Formula	Space group	Functional	Result
Ag7 Li1	Fm-3m	PBEsol	thermal pressure coefficient at 300 K (PBEsol) 5.43 MPa/K; PBEsol Bα² (α = mean linear CTE at 300 K) 30.8 J/(m³ K²)
Ca1 Cd1 Ge1	P-62m	PBEsol	thermal pressure coefficient at 300 K (PBEsol) 3.02 MPa/K
Li1 N4 Ti3	Cmmm	PBEsol	thermal pressure coefficient at 300 K (PBEsol) 6.66 MPa/K
In4 Pt2 Y5	Pbam	PBEsol	thermal pressure coefficient at 300 K (PBEsol) 2.74 MPa/K